Computed values

- MgSc$_{5}$Ni$_{4}$ (P4/mmm), (1 1 0) slab, 6.7 Å slab: SevenNet-0 (machine-learned potential) E$_{surf}$ 1.1 J/m²
- LiAcSbH (P3m1): r²SCAN energy above the ground-state hull 0.0 meV atom⁻¹, cohesive energy 3.57 eV atom⁻¹, density ρ 6.97 g/cm³, formation energy with SOC -1.069 eV atom⁻¹
- CaAs2O6 (P-31m), interstitial H, in the growth that favours it most: r²SCAN with HSE06 band edges (remark: further charges may be stable) formation energy with the Fermi level at midgap 0.43 eV
- Ni$_{5}$Zn$_{3}$ (Cmmm): r²SCAN volume per atom 11 Å3/atom
- CaLaZn (I4mm), (100) surface, 7.2 Å film: WC E$_{vac}$ − E$_{F}$ 1.9 eV
- TaVRuGa (F$\bar{4}$3m): r²SCAN volume per atom 15 Å3/atom
- LiSr$_{3}$Be$_{3}$(BO$_{3}$)$_{3}$F$_{4}$ (R3m): r²SCAN shifted to the HSE06 gap zero-frequency electronic refractive index 1.57, high-frequency dielectric constant 2.46, index of refraction at 589 nm 1.58, birefringence in the long-wavelength limit 0.041, birefringence at a wavelength of 589 nm 0.042, reciprocal dispersive power 81
- Cs$_{2}$Mg$_{3}$SiAs$_{4}$ (C222): HSE calculated band-gap energy 1.8 eV